Computed values

Formula; Symmetry; Functional; Result
Sc2MgSn; #123; DFT (r2SCAN); "Sc–Mg nearest-neighbor distance 3.14 Å; Sc–Sn nearest-neighbor distance 3.14 Å"
LaFe2Ga9; #191; DFT (r2SCAN); "Fe–Ga nearest-neighbor distance 2.27 Å; La–Ga nearest-neighbor distance 3.42 Å"